Calculated properties

Formula; Space group; System; Method; Remark; Result
tetragonal YNbO4; -; n-type carriers; HSE06 + spin-orbit coupling; -; "peak τ-scaled power factor σS²/τ at 300 K 19 ×10¹⁰ W/(m K² s); peak τ-scaled power factor σS²/τ at 600 K 34 ×10¹⁰ W/(m K² s); peak τ-scaled power factor σS²/τ at 900 K 39 ×10¹⁰ W/(m K² s)"
NH4LiBeF4; Pna21; electrons; HSE06 + spin-orbit coupling; -; "peak τ-scaled power factor σS²/τ at 300 K 3.4 ×10¹⁰ W/(m K² s); peak τ-scaled power factor σS²/τ at 600 K 9.4 ×10¹⁰ W/(m K² s); peak τ-scaled power factor σS²/τ at 900 K 18 ×10¹⁰ W/(m K² s)"
monoclinic TiSn9O20; C2/m, #12; hole-type charge carriers; HSE06 + spin-orbit coupling; -; "peak τ-scaled power factor σS²/τ at 300 K 4.7 ×10¹⁰ W/(m K² s); peak τ-scaled power factor σS²/τ at 600 K 11 ×10¹⁰ W/(m K² s); peak τ-scaled power factor σS²/τ at 900 K 14 ×10¹⁰ W/(m K² s)"
Mg2HgZnSe4; I-42m; electrons; HSE06 + spin-orbit coupling; -; "peak τ-scaled power factor σS²/τ at 300 K 1.6 ×10¹⁰ W/(m K² s); peak τ-scaled power factor σS²/τ at 600 K 4.4 ×10¹⁰ W/(m K² s); peak τ-scaled power factor σS²/τ at 900 K 7.8 ×10¹⁰ W/(m K² s)"
monoclinic Sn4TeS3; Pm, #6; n-type carriers; HSE06 + spin-orbit coupling; -; "peak relaxation-time-normalized power factor at 300 K with S at least 100 μV K⁻¹ in absolute value 7.8 ×10¹⁰ W/(m K² s); peak relaxation-time-normalized power factor at 600 K with S at least 100 μV K⁻¹ in absolute value 30 ×10¹⁰ W/(m K² s)"
rhombohedral CaSnN2; R-3m, #166; n-type carriers; r2SCAN + spin-orbit coupling; -; "peak τ-scaled power factor σS²/τ at 300 K 1.8 ×10¹⁰ W/(m K² s); peak τ-scaled power factor σS²/τ at 600 K 4.9 ×10¹⁰ W/(m K² s); peak τ-scaled power factor σS²/τ at 900 K 8.8 ×10¹⁰ W/(m K² s)"
orthorhombic RbOH; Cmc2_1, #36; hole-type charge carriers; r2SCAN + spin-orbit coupling; -; "peak τ-scaled power factor σS²/τ at 300 K 9.6 ×10¹⁰ W/(m K² s); peak τ-scaled power factor σS²/τ at 600 K 24 ×10¹⁰ W/(m K² s); peak τ-scaled power factor σS²/τ at 900 K 30 ×10¹⁰ W/(m K² s)"
β-Ca3N2; -; n-type carriers; r2SCAN + spin-orbit coupling; -; "peak τ-scaled power factor σS²/τ at 300 K 2.3 ×10¹⁰ W/(m K² s); peak τ-scaled power factor σS²/τ at 600 K 6.2 ×10¹⁰ W/(m K² s); peak τ-scaled power factor σS²/τ at 900 K 11 ×10¹⁰ W/(m K² s)"
orthorhombic KNaS; Pnma, #62; hole-type charge carriers; r2SCAN + spin-orbit coupling; -; "peak τ-scaled power factor σS²/τ at 300 K 9.5 ×10¹⁰ W/(m K² s); peak τ-scaled power factor σS²/τ at 600 K 19 ×10¹⁰ W/(m K² s); peak τ-scaled power factor σS²/τ at 900 K 23 ×10¹⁰ W/(m K² s)"
orthorhombic Ba3Sb2O; Pbam, #55; hole-type charge carriers; r2SCAN + spin-orbit coupling; The undoped crystal's own electrons and holes change the coefficient by 10 μV/K or more up to 10¹⁸ per cm³ at 600 K and up to 10¹⁹ at 900 K, and the second set's often at heavier doping and lower temperature too. Those values, of which some even have their sign reversed, hang on the gap, and on giving electrons and holes the same relaxation time. r2SCAN usually makes a gap too narrow. HSE06 gives these bands a gap of 0.90 eV; "peak τ-scaled power factor σS²/τ at 300 K 7.8 ×10¹⁰ W/(m K² s); peak τ-scaled power factor σS²/τ at 600 K 16 ×10¹⁰ W/(m K² s); peak τ-scaled power factor σS²/τ at 900 K 22 ×10¹⁰ W/(m K² s)"
tetragonal WO3; P-42_1m, #113; hole-type charge carriers; HSE06 + spin-orbit coupling; -; "peak τ-scaled power factor σS²/τ at 300 K 16 ×10¹⁰ W/(m K² s); peak τ-scaled power factor σS²/τ at 600 K 40 ×10¹⁰ W/(m K² s); peak τ-scaled power factor σS²/τ at 900 K 72 ×10¹⁰ W/(m K² s)"
rhombohedral SnSiO3; R-3, #148; n-type carriers; HSE06 + spin-orbit coupling; -; "peak τ-scaled power factor σS²/τ at 300 K 19 ×10¹⁰ W/(m K² s); peak τ-scaled power factor σS²/τ at 600 K 38 ×10¹⁰ W/(m K² s); peak τ-scaled power factor σS²/τ at 900 K 55 ×10¹⁰ W/(m K² s)"
GeAs4Se8; F-43m; electrons; HSE06 + spin-orbit coupling; -; "peak τ-scaled power factor σS²/τ at 300 K 7.8 ×10¹⁰ W/(m K² s); peak τ-scaled power factor σS²/τ at 600 K 23 ×10¹⁰ W/(m K² s); peak τ-scaled power factor σS²/τ at 900 K 38 ×10¹⁰ W/(m K² s)"
InGeTaO6; P-31c; holes; HSE06 + spin-orbit coupling; -; "peak τ-scaled power factor σS²/τ at 300 K 25 ×10¹⁰ W/(m K² s); peak τ-scaled power factor σS²/τ at 600 K 34 ×10¹⁰ W/(m K² s)"
orthorhombic AgGaTeSe; I2_12_12_1, #24; n-type carriers; r2SCAN + spin-orbit coupling; The undoped crystal's own electrons and holes change the coefficient by 10 μV/K or more up to 10¹⁸ per cm³ at 900 K, and the second set's often at heavier doping and lower temperature too. Those values hang on the gap, and on giving electrons and holes the same relaxation time. r2SCAN usually makes a gap too narrow. HSE06 gives these bands a gap of 1.18 eV; "peak τ-scaled power factor σS²/τ at 300 K 1.1 ×10¹⁰ W/(m K² s); peak τ-scaled power factor σS²/τ at 600 K 3.1 ×10¹⁰ W/(m K² s); peak τ-scaled power factor σS²/τ at 900 K 7.2 ×10¹⁰ W/(m K² s)"
rhombohedral La6UO12; R-3, #148; hole-type charge carriers; HSE06 + spin-orbit coupling; The holes are so heavy that they may hop rather than move in bands, which the calculation assumes; "peak τ-scaled power factor σS²/τ at 300 K 18 ×10¹⁰ W/(m K² s); peak τ-scaled power factor σS²/τ at 600 K 18 ×10¹⁰ W/(m K² s); peak τ-scaled power factor σS²/τ at 900 K 16 ×10¹⁰ W/(m K² s)"
orthorhombic YZnInSe3; Cmcm, #63; hole-type charge carriers; HSE06 + spin-orbit coupling; -; "peak τ-scaled power factor σS²/τ at 300 K 5.8 ×10¹⁰ W/(m K² s); peak τ-scaled power factor σS²/τ at 600 K 15 ×10¹⁰ W/(m K² s); peak τ-scaled power factor σS²/τ at 900 K 23 ×10¹⁰ W/(m K² s)"
rhombohedral SrTiO3; R-3c, #167; n-type carriers; HSE06 + spin-orbit coupling; -; peak relaxation-time-normalized power factor at 300 K with S at least 100 μV K⁻¹ in absolute value 24 ×10¹⁰ W/(m K² s)
orthorhombic MgB12C2; Imma, #74; hole-type charge carriers; HSE06 + spin-orbit coupling; -; "peak τ-scaled power factor σS²/τ at 300 K 21 ×10¹⁰ W/(m K² s); peak τ-scaled power factor σS²/τ at 600 K 56 ×10¹⁰ W/(m K² s); peak τ-scaled power factor σS²/τ at 900 K 83 ×10¹⁰ W/(m K² s)"
trigonal Sb2Te3; P-3m1, #164; n-type carriers; r2SCAN + spin-orbit coupling; The undoped crystal's own electrons and holes change the coefficient by 10 μV/K or more up to 10¹⁸ per cm³ at 300 K, up to 10¹⁹ at 600 K and up to 10²⁰ at 900 K, and the second set's often at heavier doping and lower temperature too. Those values hang on the gap, and on giving electrons and holes the same relaxation time. r2SCAN usually makes a gap too narrow. HSE06 gives these bands a gap of 0.16 eV; peak relaxation-time-normalized power factor at 300 K with S at least 100 μV K⁻¹ in absolute value 5.4 ×10¹⁰ W/(m K² s)
monoclinic Cu2CdSiSeS3; Cm, #8; n-type carriers; r2SCAN + spin-orbit coupling; -; "peak τ-scaled power factor σS²/τ at 300 K 1.7 ×10¹⁰ W/(m K² s); peak τ-scaled power factor σS²/τ at 600 K 5.3 ×10¹⁰ W/(m K² s); peak τ-scaled power factor σS²/τ at 900 K 15 ×10¹⁰ W/(m K² s)"
α-NaVO3; -; n-type carriers; HSE06 + spin-orbit coupling; The electrons are so heavy that they may hop rather than move in bands, which the calculation assumes; "peak τ-scaled power factor σS²/τ at 300 K 14 ×10¹⁰ W/(m K² s); peak τ-scaled power factor σS²/τ at 600 K 16 ×10¹⁰ W/(m K² s); peak τ-scaled power factor σS²/τ at 900 K 18 ×10¹⁰ W/(m K² s)"
monoclinic Sr2Bi2O2S3; C2/m, #12; hole-type charge carriers; r2SCAN + spin-orbit coupling; -; peak relaxation-time-normalized power factor at 300 K with S at least 100 μV K⁻¹ in absolute value 6.5 ×10¹⁰ W/(m K² s)
orthorhombic LaOS; Cmce, #64; hole-type charge carriers; r2SCAN + spin-orbit coupling; -; "peak τ-scaled power factor σS²/τ at 300 K 8.9 ×10¹⁰ W/(m K² s); peak τ-scaled power factor σS²/τ at 600 K 18 ×10¹⁰ W/(m K² s); peak τ-scaled power factor σS²/τ at 900 K 25 ×10¹⁰ W/(m K² s)"
orthorhombic CdZn3Se4; Amm2, #38; n-type carriers; r2SCAN + spin-orbit coupling; -; "peak τ-scaled power factor σS²/τ at 300 K 1.4 ×10¹⁰ W/(m K² s); peak τ-scaled power factor σS²/τ at 600 K 3.8 ×10¹⁰ W/(m K² s); peak τ-scaled power factor σS²/τ at 900 K 6.8 ×10¹⁰ W/(m K² s)"
orthorhombic Y2CuInS4; Cmcm, #63; n-type carriers; r2SCAN + spin-orbit coupling; The undoped crystal's own electrons and holes change the coefficient by 10 μV/K or more up to 10¹⁸ per cm³ at 900 K, and the second set's often at heavier doping and lower temperature too. Those values hang on the gap, and on giving electrons and holes the same relaxation time. r2SCAN usually makes a gap too narrow. HSE06 gives these bands a gap of 1.35 eV; "peak τ-scaled power factor σS²/τ at 300 K 7.8 ×10¹⁰ W/(m K² s); peak τ-scaled power factor σS²/τ at 600 K 18 ×10¹⁰ W/(m K² s); peak τ-scaled power factor σS²/τ at 900 K 28 ×10¹⁰ W/(m K² s)"
cubic Ba2BiTaO6; -; n-type carriers; HSE06 + spin-orbit coupling; -; "peak τ-scaled power factor σS²/τ at 300 K 13 ×10¹⁰ W/(m K² s); peak τ-scaled power factor σS²/τ at 600 K 37 ×10¹⁰ W/(m K² s); peak τ-scaled power factor σS²/τ at 900 K 58 ×10¹⁰ W/(m K² s)"
monoclinic BiGeTe3; C2/m, #12; n-type carriers; HSE06 + spin-orbit coupling; -; "peak τ-scaled power factor σS²/τ at 300 K 22 ×10¹⁰ W/(m K² s); peak τ-scaled power factor σS²/τ at 600 K 33 ×10¹⁰ W/(m K² s); peak τ-scaled power factor σS²/τ at 900 K 38 ×10¹⁰ W/(m K² s)"
monoclinic Na2ZnSiO4; Pc, #7; n-type carriers; r2SCAN + spin-orbit coupling; -; "peak τ-scaled power factor σS²/τ at 300 K 2.7 ×10¹⁰ W/(m K² s); peak τ-scaled power factor σS²/τ at 600 K 7.6 ×10¹⁰ W/(m K² s); peak τ-scaled power factor σS²/τ at 900 K 14 ×10¹⁰ W/(m K² s)"
rhombohedral Sr3MgPtO6; R-3c, #167; hole-type charge carriers; HSE06 + spin-orbit coupling; The holes are so heavy that they may hop rather than move in bands, which the calculation assumes; "peak τ-scaled power factor σS²/τ at 300 K 7.5 ×10¹⁰ W/(m K² s); peak τ-scaled power factor σS²/τ at 600 K 6.1 ×10¹⁰ W/(m K² s); peak τ-scaled power factor σS²/τ at 900 K 4.9 ×10¹⁰ W/(m K² s)"
ZrSnO3; R-3; holes; HSE06 + spin-orbit coupling; -; "peak τ-scaled power factor σS²/τ at 300 K 3.1 ×10¹⁰ W/(m K² s); peak τ-scaled power factor σS²/τ at 600 K 8.3 ×10¹⁰ W/(m K² s); peak τ-scaled power factor σS²/τ at 900 K 15 ×10¹⁰ W/(m K² s)"
orthorhombic BaSrMgAs2; Cmc2_1, #36; n-type carriers; r2SCAN + spin-orbit coupling; -; "peak relaxation-time-normalized power factor at 300 K with S at least 100 μV K⁻¹ in absolute value 3.6 ×10¹⁰ W/(m K² s); peak relaxation-time-normalized power factor at 600 K with S at least 100 μV K⁻¹ in absolute value 10 ×10¹⁰ W/(m K² s); peak relaxation-time-normalized power factor at 900 K with S at least 100 μV K⁻¹ in absolute value 24 ×10¹⁰ W/(m K² s)"